First-principles data

Task: estimate the PBEsol+DMFT result for dicobalt boride in I4/mcm.
Answer: largest paramagnetic-state d-shell local moment at long times 0.459 Bohr magnetons, largest unscreened (instantaneous) d-shell local moment 1.494 Bohr magnetons and ratio of the quasiparticle effective mass to the band mass 1.783

Q: What does PBEsol+DMFT give for Ba2Nb5O9 in P4/mmm?
A: The largest paramagnetic-state d-shell local moment at long times is 0.156 Bohr magnetons and the largest unscreened (instantaneous) d-shell local moment is 1.550 Bohr magnetons.

Q: What does PBEsol+DMFT give for GdMnRuGe2 in I-4m2?
A: The largest paramagnetic-state d-shell local moment at long times is 2.766 Bohr magnetons and the largest unscreened (instantaneous) d-shell local moment is 3.105 Bohr magnetons.

Task: estimate the PBEsol+DMFT result for Ba3SrCu2O6 in C2.
Answer: largest paramagnetic-state d-shell local moment at long times 0.033 Bohr magnetons and largest unscreened (instantaneous) d-shell local moment 0.866 Bohr magnetons

Q: What does PBEsol+DMFT give for PbNbS3 in Pm-3m?
A: The largest paramagnetic-state d-shell local moment at long times is 0.160 Bohr magnetons, the largest unscreened (instantaneous) d-shell local moment is 1.687 Bohr magnetons and the ratio of the quasiparticle effective mass to the band mass is 1.121.

Q: What does PBEsol+DMFT give for Co5PdNi2 in R3m?
A: The largest paramagnetic-state d-shell local moment at long times is 1.011 Bohr magnetons, the largest unscreened (instantaneous) d-shell local moment is 1.691 Bohr magnetons and the ratio of the quasiparticle effective mass to the band mass is 2.328.

Q: What does PBEsol+DMFT give for Mn4NiGa5 in P4/mmm (on the lattice of Mn4NiAl5)?
A: The largest paramagnetic-state d-shell local moment at long times is 2.757 Bohr magnetons and the largest unscreened (instantaneous) d-shell local moment is 3.115 Bohr magnetons.

Q: What does PBEsol+DMFT give for hexagonal iron monogermanide?
A: The largest paramagnetic-state d-shell local moment at long times is 1.044 Bohr magnetons, the largest unscreened (instantaneous) d-shell local moment is 1.928 Bohr magnetons and the ratio of the quasiparticle effective mass to the band mass is 2.619.